DFT results

1. Gd2Pt2Cd intermetallic in #127: r2SCAN meta-GGA theoretical Eg 0.00 eV
2. Pt3Cu2Au intermetallic in #164: r2SCAN meta-GGA average Bader volume per Pt atom 16.5 Å3, average Bader volume per Cu atom 10.8 Å3, average Bader volume per Au atom 16.0 Å3